Simulation summary

Calculations on Zr$_{6}$AlO (space group R$\bar{3}$) with r²SCAN yield a volume of the unit cell (hexagonal axes) of 475.4 Å³ and a number of formula units Z of 3.
With PBEsol, we obtain for Rb2MgF2I2 (space group I4/mmm) a volume of the conventional unit cell of 363.4 Å³, a number of formula units Z of 2 and a volume per atom of 25.96 Å³.
With r²SCAN, we obtain for Sc$_{8}$Zr$_{4}$Ti$_{8}$N$_{19}$ (space group R$\bar{3}$m) a unit cell volume (hexagonal axes, Z = 3) of 1286 Å³.
With MACE-MPA-0 (machine-learned potential), we obtain for WGeSi (space group Cmmm) a unit cell volume of 173.0 Å³ and a number of atoms in the cell of 12.
Calculations on ScAl7N8 (space group P3m1) with LDA yield a unit-cell volume of 170.7 Å³ and a number of formula units Z of 1.
With PET-MAD-S 1.6 (machine-learned potential), we obtain for RaCaScBiO$_{6}$ (space group F$\bar{4}$3m) a cell volume (Z = 4) of 577.2 Å³ and a volume per atom of 14.43 Å³.
With r²SCAN, we obtain for In$_{2}$AlAs$_{3}$ (space group P3m1) a volume of the unit cell of 159.1 Å³ and a number of atoms in the cell of 6.
With r²SCAN, we obtain for Li5AlO4 (space group Pmmn) a volume of the conventional unit cell of 184.0 Å³ and a number of atoms in the cell of 20.
Calculations on MgCd2Te3 (space group Cc) with HSE06 yield a volume of the unit cell of 834.3 Å³, a number of atoms in the cell of 24 and a volume per atom of 34.76 Å³.
Calculations on Mg$_{2}$CdO$_{3}$ (space group I4/mmm) with PBEsol yield a unit cell volume of 130.1 Å³ and a number of formula units Z of 2.
With r²SCAN, we obtain for ordered Sc$_{2}$Te$_{2.5}$Se$_{0.5}$ (space group C2/m) a unit cell volume of 587.8 Å³ and a number of atoms in the cell of 20.
Calculations on SnCdSeTe (space group R3m) with rVV10 yield a unit-cell volume (hexagonal axes, Z = 3) of 345.7 Å³.
Calculations on Sc$_{3}$CuNi$_{2}$ (space group P4/mmm) with PBEsol yield a unit cell volume (6 atoms) of 93.91 Å³ and a volume per atom of 15.65 Å³.
With r²SCAN, we obtain for Ni2ZrN2 (space group P-3m1) a unit cell volume of 52.90 Å³ and a number of formula units Z of 1.
Calculations on Pt4AgPdSi2 (space group Cm) with PBEsol yield a unit cell volume of 236.4 Å³ and a number of atoms in the cell of 16.
Calculations on RbCoH4 (space group C2/m) with r²SCAN yield a volume of the conventional unit cell of 294.0 Å³ and a number of atoms in the cell of 24.
Calculations on L12 Ti$_{3}$Al with r²SCAN yield a conventional cell volume (Z = 1) of 66.36 Å³.
With PBEsol, we obtain for beta-Ge3N4 (space group P63/m) a unit-cell volume (Z = 2) of 173.4 Å³.
With PBEsol, we obtain for Bi2Au2Sn (space group P3m1) (remark: doubtful: it relaxed to a cell whose proportions differ from the given one's by over 8%) a conventional cell volume (Z = 1) of 129.2 Å³.
Calculations on Ta8Ni3Pt (space group I4/m) with PET-OMat-S (machine-learned potential) yield a cell volume V of 776.7 Å³ and a number of formula units Z of 4.
Calculations on Pb$_{3}$SnTi$_{2}$O$_{9}$ (space group Cmmm) with LDA+U yield a volume of the conventional unit cell of 375.1 Å³ and a number of atoms in the cell of 30.
With HSE06, we obtain for Li$_{3}$TaO$_{4}$ (space group I$\bar{4}$2m) a volume of the unit cell (16 atoms) of 182.8 Å³.
With MACE-MPA-0+D3(BJ) (machine-learned potential), we obtain for La$_{3}$Sc$_{2}$N$_{5}$ (space group C2/m) a unit cell volume (Z = 2) of 304.8 Å³.
Calculations on Y$_{5}$ScCu$_{6}$ (space group Immm) with r²SCAN yield a cell volume V (Z = 2) of 482.6 Å³.
Calculations on LiAlSBr$_{2}$ (space group P3m1) with r²SCAN yield a volume of the conventional unit cell of 124.6 Å³, a number of atoms in the cell of 5 and a volume per atom of 24.92 Å³.
Calculations on YScAgCu (space group P4mm) with PET-OMat-S (machine-learned potential) yield a cell volume of 82.23 Å³ and a number of formula units Z of 1.
Calculations on HfPb3O8 (space group Immm) with r²SCAN+rVV10 yield a unit cell volume (Z = 2) of 325.2 Å³ and a volume per atom of 13.55 Å³.
With HSE06, we obtain for La$_{24}$Al$_{7}$SbO$_{48}$ (space group Cm) a unit cell volume (Z = 2) of 2509 Å³.
With r²SCAN, we obtain for ordered W$_{0.75}$Mo$_{0.25}$N (space group Fdd2) a volume of the unit cell of 654.1 Å³ and a number of atoms in the cell of 64.
With PBEsol, we obtain for SnGe (space group R$\bar{3}$m) a volume of the unit cell (hexagonal axes) of 345.8 Å³ and a number of formula units Z of 6.
Calculations on CuCo$_{5}$ (space group P$\bar{6}$2m) with r²SCAN yield a cell volume V of 64.65 Å³ and a number of formula units Z of 1.
With r²SCAN, we obtain for ordered Pd$_{2}$Ge$_{0.5}$Sn$_{0.5}$ (space group P$\bar{6}$m2) a volume of the conventional unit cell of 95.34 Å³ and a number of atoms in the cell of 6.